Calculated properties

Formula, Symmetry, Case, Functional, Remark, Result
C₁₆H₁₂K₂O₆, "P2₁/c, no. 14", "N_O, site 4e at 0.42 0.24 0.42", DFT-HSE06, -, (0/1-) thermodynamic transition level above the valence band edge 2.73 eV; (0/1-) thermodynamic transition level below the conduction band edge 1.97 eV
MgCd₂S₃, "Imm2, no. 44", vanadium substituting for Mg, r2SCAN with HSE06 band edges, -, (2+/1+) thermodynamic transition level above the valence band edge 0.30 eV; (2+/1+) thermodynamic transition level below the conduction band edge 2.48 eV; (1+/0) thermodynamic transition level above the valence band edge 2.11 eV; (1+/0) thermodynamic transition level below the conduction band edge 0.67 eV
double perovskite barium magnesium tungstate, -, V_W, DD-RSH-CAM, -, (4+/3+) thermodynamic transition level above the valence band edge 0.33 eV; (4+/3+) thermodynamic transition level below the conduction band edge 5.20 eV; (2-/5-) thermodynamic transition level above the valence band edge 3.55 eV; (2-/5-) thermodynamic transition level below the conduction band edge 1.97 eV; (5-/6-) thermodynamic transition level above the valence band edge 3.85 eV; (5-/6-) thermodynamic transition level below the conduction band edge 1.68 eV
monoclinic hafnium dioxide, "P2₁/c, no. 14", Si_Hf–Sr_Hf pair, DFT-r2SCAN, some electrons of Si_Hf–Sr_Hf(-4) may be the host's own, (2-/4-) thermodynamic transition level above the valence band edge 4.71 eV
huntite-type holmium aluminium borate, -, "N_O, site 9e at 0.59 0 0.5", DD-RSH-CAM, 4f levels left out, (0/1-) thermodynamic transition level above the valence band edge 4.40 eV; (0/1-) thermodynamic transition level below the conduction band edge 5.34 eV
Pt₂SnS₆, "C2/m, no. 12", Sb_Sn, DD-RSH-CAM, -, (1+/0) thermodynamic transition level above the valence band edge 1.51 eV; (1+/0) thermodynamic transition level below the conduction band edge 0.48 eV; (0/1-) thermodynamic transition level above the valence band edge 1.96 eV; (0/1-) thermodynamic transition level below the conduction band edge 0.04 eV
RbMgAsI6, P312, Li on Mg's site, DD-RSH-CAM, further charges may be stable, (0/1-) thermodynamic transition level above the valence band edge 1.11 eV; (0/1-) thermodynamic transition level below the conduction band edge 2.91 eV
hafnium zirconate (HfZrO₄), "Pc, no. 7", "Y_Hf–Y_Hf pair, an ordered alloy", PBE0, -, (0/2-) thermodynamic transition level above the valence band edge 1.16 eV
BaAl2O(BO3)2, R32, Ni on Al's site, DFT-HSE06, -, (1+/0) thermodynamic transition level above the valence band edge 0.13 eV; (1+/0) thermodynamic transition level below the conduction band edge 6.25 eV; (0/1-) thermodynamic transition level above the valence band edge 2.64 eV; (0/1-) thermodynamic transition level below the conduction band edge 3.74 eV
fergusonite LaNbO4, C2/c, interstitial O, r2SCAN with HSE06 band edges, further charges may be stable, (2+/0) thermodynamic transition level above the valence band edge 1.07 eV; (2+/0) thermodynamic transition level below the conduction band edge 4.29 eV; (0/2-) thermodynamic transition level above the valence band edge 2.41 eV; (0/2-) thermodynamic transition level below the conduction band edge 2.96 eV
W3Te2Se4, P-6m2, interstitial H, DFT-HSE06, -, (1+/0) thermodynamic transition level above the valence band edge 1.04 eV; (1+/0) thermodynamic transition level below the conduction band edge 0.05 eV
CdZn₄Te₄S, "Imm2, no. 44", "V_Te, site 4d at 0 0.1 0.3", r2SCAN+rVV10 with HSE06 band edges, -, (2+/0) thermodynamic transition level above the valence band edge 0.70 eV; (2+/0) thermodynamic transition level below the conduction band edge 1.31 eV; (0/2-) thermodynamic transition level above the valence band edge 1.52 eV; (0/2-) thermodynamic transition level below the conduction band edge 0.49 eV
Mg₅Se₄S, "Immm, no. 71", V_S, r2SCAN with HSE06 band edges, further charges may be stable, (2+/1+) thermodynamic transition level above the valence band edge 1.98 eV; (2+/1+) thermodynamic transition level below the conduction band edge 0.72 eV; (1+/0) thermodynamic transition level above the valence band edge 2.23 eV; (1+/0) thermodynamic transition level below the conduction band edge 0.47 eV
triclinic CaGe₂O₅, -, "Ca_Ge, site 1a at 0 0 0", r2SCAN with HSE06 band edges, -, (1-/2-) thermodynamic transition level above the valence band edge 2.12 eV; (1-/2-) thermodynamic transition level below the conduction band edge 2.50 eV
C₂₂H₈F₈, "P1̄, no. 2", "O_F, site 2i at 0.24 0.8 0.23", r2SCAN+rVV10 with HSE06 band edges, -, (0/1-) thermodynamic transition level above the valence band edge 1.66 eV; (0/1-) thermodynamic transition level below the conduction band edge 1.77 eV
CsErZnSe₃, "Cmcm, no. 63", "F_Se, site 8f at 0 0.38 0.56", r2SCAN+rVV10 with HSE06 band edges, 4f levels left out, (1+/1-) thermodynamic transition level above the valence band edge 2.08 eV; (1+/1-) thermodynamic transition level below the conduction band edge 0.97 eV
SrLuCuS₃, "Cmcm, no. 63", "V_S, site 8f at 0 0.37 0.56", DD-RSH-CAM, further charges may be stable, (2+/1+) thermodynamic transition level above the valence band edge 1.47 eV; (2+/1+) thermodynamic transition level below the conduction band edge 1.32 eV; (1+/0) thermodynamic transition level above the valence band edge 1.88 eV; (1+/0) thermodynamic transition level below the conduction band edge 0.91 eV
wurtzite beryllium selenide, -, N_Se, r2SCAN with HSE06 band edges, -, (0/1-) thermodynamic transition level above the valence band edge 0.19 eV; (0/1-) thermodynamic transition level below the conduction band edge 3.93 eV
calcium monoaluminate-II, -, "Mg_Al, site 4e at 0.3 0.1 0.89", r2SCAN with HSE06 band edges, -, (1+/0) thermodynamic transition level above the valence band edge 0.92 eV; (1+/0) thermodynamic transition level below the conduction band edge 5.34 eV; (0/1-) thermodynamic transition level above the valence band edge 1.59 eV; (0/1-) thermodynamic transition level below the conduction band edge 4.67 eV
BaGa₄O₇, "Pmn2₁, no. 31", Gaᵢ, DFT-HSE06, further charges may be stable, (3+/2+) thermodynamic transition level above the valence band edge 2.32 eV; (3+/2+) thermodynamic transition level below the conduction band edge 2.26 eV; (2+/1+) thermodynamic transition level above the valence band edge 2.86 eV; (2+/1+) thermodynamic transition level below the conduction band edge 1.72 eV; (1+/0) thermodynamic transition level above the valence band edge 4.55 eV; (1+/0) thermodynamic transition level below the conduction band edge 0.03 eV
magnesium carbodiimide (MgCN₂), "P6₃/mmc, no. 194", Liᵢ, DFT-HSE06, further charges may be stable, (1+/0) thermodynamic transition level above the valence band edge 3.67 eV; (1+/0) thermodynamic transition level below the conduction band edge 1.30 eV
Li₂ZnSnSe₄, "Pc, no. 7", Li_Zn, r2SCAN with HSE06 band edges, -, (0/1-) thermodynamic transition level above the valence band edge 0.53 eV; (0/1-) thermodynamic transition level below the conduction band edge 2.04 eV
magnesium aluminum oxide spinel, "Fd3̄m, no. 227", N_O, r2SCAN with HSE06 band edges, -, (3+/2+) thermodynamic transition level above the valence band edge 0.78 eV; (3+/2+) thermodynamic transition level below the conduction band edge 6.40 eV; (2+/1+) thermodynamic transition level above the valence band edge 1.11 eV; (2+/1+) thermodynamic transition level below the conduction band edge 6.07 eV; (1+/0) thermodynamic transition level above the valence band edge 1.64 eV; (1+/0) thermodynamic transition level below the conduction band edge 5.54 eV
MgGa₂SnAs₄, "I4̄2m, no. 121", Si_Ga, DD-RSH-CAM, -, (1+/0) thermodynamic transition level above the valence band edge 1.32 eV; (1+/0) thermodynamic transition level below the conduction band edge 0.00 eV
SnTa₂O₆, "C2/c, no. 15", Snᵢ, r2SCAN with HSE06 band edges, further charges may be stable, (4+/3+) thermodynamic transition level above the valence band edge 1.42 eV; (4+/3+) thermodynamic transition level below the conduction band edge 1.61 eV; (3+/2+) thermodynamic transition level above the valence band edge 1.45 eV; (3+/2+) thermodynamic transition level below the conduction band edge 1.59 eV
C-type scandium(III) oxide, -, N_O–V_Sc pair, DFT-r2SCAN, -, (4+/2+) thermodynamic transition level above the valence band edge 0.27 eV; (2+/1+) thermodynamic transition level above the valence band edge 1.48 eV; (1+/0) thermodynamic transition level above the valence band edge 1.60 eV; (0/3-) thermodynamic transition level above the valence band edge 2.35 eV; (3-/4-) thermodynamic transition level above the valence band edge 2.99 eV
wolframite InTaO4, P2/c, Ta vacancy, r2SCAN with HSE06 band edges, further charges may be stable, (0/1-) thermodynamic transition level above the valence band edge 2.03 eV; (0/1-) thermodynamic transition level below the conduction band edge 3.27 eV
Ag2CdGeTeSe3, Cm, Co on Ge's site, DFT-HSE06, -, (0/1-) thermodynamic transition level above the valence band edge 0.23 eV; (0/1-) thermodynamic transition level below the conduction band edge 0.47 eV; (1-/2-) thermodynamic transition level above the valence band edge 0.57 eV; (1-/2-) thermodynamic transition level below the conduction band edge 0.13 eV
"amorphous aluminum-hafnium-oxygen (25 at.% Al, 12.5 at.% Hf and 62.5 at.% O)", -, "As_Hf, mean over sites", DFT-HSE06, this method failed its lab check; a learned potential made the glass, (1+/0) thermodynamic transition level above the valence band edge 3.02 eV; (1+/0) thermodynamic transition level below the conduction band edge 2.71 eV; (0/1-) thermodynamic transition level above the valence band edge 2.14 eV; (0/1-) thermodynamic transition level below the conduction band edge 3.59 eV; (1+/1-) thermodynamic transition level above the valence band edge 2.58 eV; (1+/1-) thermodynamic transition level below the conduction band edge 3.15 eV
Ti3O3N2, Cm, interstitial Ti, r2SCAN with HSE06 band edges, -, (4+/3+) thermodynamic transition level above the valence band edge 2.00 eV; (4+/3+) thermodynamic transition level below the conduction band edge 0.98 eV; (3+/2+) thermodynamic transition level above the valence band edge 2.28 eV; (3+/2+) thermodynamic transition level below the conduction band edge 0.70 eV
SrCa₃Te₄, "Cmmm, no. 65", Srᵢ, DFT-HSE06, further charges may be stable, (2+/1+) thermodynamic transition level above the valence band edge 2.14 eV; (2+/1+) thermodynamic transition level below the conduction band edge 0.17 eV; (1+/0) thermodynamic transition level above the valence band edge 2.27 eV; (1+/0) thermodynamic transition level below the conduction band edge 0.04 eV
α-aluminium oxide, -, C_Al–N_O pair, DFT-r2SCAN, C_Al–N_O(-4) has rearranged away from the named sites; C_Al–N_O(-4) may not be converged; C_Al–N_O(-6) can rearrange into a lower defect; C_Al–N_O(-6) has rearranged away from the named sites; some electrons of C_Al–N_O(-6) may be the host's own; C_Al–N_O(-6) may not be converged; the host may rearrange around C_Al–N_O(-6); the host may rearrange around C_Al–N_O(-4), (4-/6-) thermodynamic transition level above the valence band edge 7.19 eV